Calculated properties

Task: estimate the r2SCAN result for Li2NpF8 (I4/mmm).
Answer: unit cell volume (Z = 2) 267.5 Å³